First-principles data

r²SCAN+U predicts that BiMnO5P (P21/c, #14) has a mean net atomic charge of Bi from Bader analysis of 2.00 e, a mean net atomic charge of Mn from Bader analysis of 1.60 e, a mean net atomic charge of P from Bader analysis of 3.86 e and a mean net atomic charge of O from Bader analysis of -1.49 e.
r²SCAN+U predicts that Na2CeCo3F12 (R-3m) has a mean net atomic charge of Na from Bader analysis of 0.93 e, a mean net atomic charge of Ce from Bader analysis of 2.65 e, a mean net atomic charge of Co from Bader analysis of 1.53 e and a mean net atomic charge of F from Bader analysis of -0.76 e.
r²SCAN+rVV10 predicts that C12H22B12Cl12N4 (P-1, #2) has a mean net atomic charge of C from Bader analysis of 0.43 e, a mean net atomic charge of H from Bader analysis of 0.09 e, a mean net atomic charge of B from Bader analysis of 0.57 e, a mean net atomic charge of N from Bader analysis of -1.34 e and a mean net atomic charge of Cl from Bader analysis of -0.72 e.
r2SCAN gives In4ScSr3 (P4/mmm, #123) a mean net atomic charge of Sr from Bader analysis of 1.26 e, a mean net atomic charge of Sc from Bader analysis of 1.37 e and a mean net atomic charge of In from Bader analysis of -1.29 e.
r2SCAN predicts that In4CoMg (Pmma, #51) has a mean net atomic charge of Mg from Bader analysis of 1.45 e, a mean net atomic charge of Co from Bader analysis of -0.79 e and a mean net atomic charge of In from Bader analysis of -0.17 e.
r2SCAN gives WLa2O6 (P2/c, #13) a mean net atomic charge of La from Bader analysis of 2.21 e, a mean net atomic charge of W from Bader analysis of 3.09 e and a mean net atomic charge of O from Bader analysis of -1.25 e.
r2SCAN gives La5RhZn2 (Pbam) a mean net atomic charge of La from Bader analysis of 1.01 e, a mean net atomic charge of Rh from Bader analysis of -2.04 e and a mean net atomic charge of Zn from Bader analysis of -1.50 e.
r2SCAN gives Gd2CaO4 (Pnma, #62) a mean net atomic charge of Ca from Bader analysis of 1.58 e, a mean net atomic charge of Gd from Bader analysis of 2.08 e and a mean net atomic charge of O from Bader analysis of -1.43 e.
r2SCAN gives ZnNi4Sc5 (P4/mmm, #123) a mean net atomic charge of Sc from Bader analysis of 1.48 e, a mean net atomic charge of Ni from Bader analysis of -1.54 e and a mean net atomic charge of Zn from Bader analysis of -1.24 e.
r2SCAN gives RbGa3P6O20 (C2221) a mean net atomic charge of Rb from Bader analysis of 0.92 e, a mean net atomic charge of Ga from Bader analysis of 2.15 e, a mean net atomic charge of P from Bader analysis of 3.89 e and a mean net atomic charge of O from Bader analysis of -1.54 e.
r²SCAN+rVV10 predicts that PbCa2BaI8 (P2/m, #10) has a mean net atomic charge of Ba from Bader analysis of 1.51 e, a mean net atomic charge of Ca from Bader analysis of 1.54 e, a mean net atomic charge of Pb from Bader analysis of 1.05 e and a mean net atomic charge of I from Bader analysis of -0.70 e.
r2SCAN gives Rh3Te4 (C2/m, #12) a mean net atomic charge of Rh from Bader analysis of -0.16 e and a mean net atomic charge of Te from Bader analysis of 0.12 e.
r2SCAN predicts that ZnPd8As2 (Cm, #8) has a mean net atomic charge of Pd from Bader analysis of -0.12 e, a mean net atomic charge of Zn from Bader analysis of 0.54 e and a mean net atomic charge of As from Bader analysis of 0.21 e.
r2SCAN predicts that GaPd2Mg8 (Cm, #8) has a mean net atomic charge of Mg from Bader analysis of 1.42 e, a mean net atomic charge of Pd from Bader analysis of -4.01 e and a mean net atomic charge of Ga from Bader analysis of -3.31 e.
r²SCAN+rVV10 predicts that C4H6O2N2 (Pc) has a mean net atomic charge of C from Bader analysis of 0.89 e, a mean net atomic charge of H from Bader analysis of 0.25 e, a mean net atomic charge of O from Bader analysis of -1.22 e and a mean net atomic charge of N from Bader analysis of -1.32 e.
r2SCAN predicts that Sc2Ni3Si4 (Cmce) has a mean net atomic charge of Sc from Bader analysis of 1.52 e, a mean net atomic charge of Ni from Bader analysis of -0.72 e and a mean net atomic charge of Si from Bader analysis of -0.22 e.
r²SCAN+rVV10 gives CsK2LiCl4 (Cmcm) a mean net atomic charge of Cs from Bader analysis of 0.87 e, a mean net atomic charge of K from Bader analysis of 0.84 e, a mean net atomic charge of Li from Bader analysis of 0.90 e and a mean net atomic charge of Cl from Bader analysis of -0.86 e.
r2SCAN gives TaCrGaC (P63mc) a mean net atomic charge of Ta from Bader analysis of 1.28 e, a mean net atomic charge of Cr from Bader analysis of 1.07 e, a mean net atomic charge of Ga from Bader analysis of -0.56 e and a mean net atomic charge of C from Bader analysis of -1.78 e.
r²SCAN+rVV10 predicts that PuRb5O4 (P-1, #2) has a mean net atomic charge of Rb from Bader analysis of 0.69 e, a mean net atomic charge of Pu from Bader analysis of 2.30 e and a mean net atomic charge of O from Bader analysis of -1.36 e.
r2SCAN predicts that Nb2Ti3Si4 (P21/c, #14) has a mean net atomic charge of Ti from Bader analysis of 1.20 e, a mean net atomic charge of Nb from Bader analysis of 0.94 e and a mean net atomic charge of Si from Bader analysis of -1.37 e.
r2SCAN predicts that Y7Pd2Se2 (Imm2) has a mean net atomic charge of Y from Bader analysis of 1.28 e, a mean net atomic charge of Pd from Bader analysis of -2.80 e and a mean net atomic charge of Se from Bader analysis of -1.67 e.
r2SCAN gives BaAg3Sn (I4mm) a mean net atomic charge of Ba from Bader analysis of 1.32 e, a mean net atomic charge of Ag from Bader analysis of -0.38 e and a mean net atomic charge of Sn from Bader analysis of -0.20 e.
r2SCAN predicts that CuK2F5 (P4/mmm, #123) has a mean net atomic charge of K from Bader analysis of 0.91 e, a mean net atomic charge of Cu from Bader analysis of 1.73 e and a mean net atomic charge of F from Bader analysis of -0.71 e.
r²SCAN+rVV10 predicts that Cs2SCl6 (Fm-3m, #225) has a mean net atomic charge of Cs from Bader analysis of 0.87 e, a mean net atomic charge of S from Bader analysis of 0.91 e and a mean net atomic charge of Cl from Bader analysis of -0.44 e.